Calculated properties

| Compound | Symmetry | Theory | Energy of formation [eV per atom] |
|---|---|---|---|
| hexagonal CuSnY | P63mc, #186 | r2SCAN meta-GGA | -0.67 |
| cubic CuMgRuSn | F-43m, #216 | r2SCAN meta-GGA | -0.05 |
| rhombohedral Al2Li3Pd3 | R3m, #160 | r2SCAN meta-GGA | -0.67 |
| Mo4Mn2Al3C3 | C2/c | r2SCAN meta-GGA | -0.16 |
| tetragonal Cu2LuO2ScSe2 | P4mm, #99 | r2SCAN meta-GGA | -2.06 |
| orthorhombic Co2O12S3 | Pbcn, #60 | r2SCAN+U | -1.38 |
| full-Heusler MnRu2Si | - | optB86b-vdW | -0.44 |
| orthorhombic Rh2SmSn4 | Pnma, #62 | r2SCAN meta-GGA | -0.65 |